| Compound | Symmetry | System | Method | Seebeck coefficient at 900 K and a carrier concentration of 1e+18 cm⁻³ [μV K⁻¹] | Seebeck coefficient at 900 K and a carrier concentration of 1e+19 cm⁻³ [μV K⁻¹] | Seebeck coefficient at 900 K and a carrier concentration of 1e+20 cm⁻³ [μV K⁻¹] |
|---|---|---|---|---|---|---|
| ZnSeO4 | Cmcm, No. 63 | n-type conduction | HSE06 + SOC | -517 | -321 | -142 |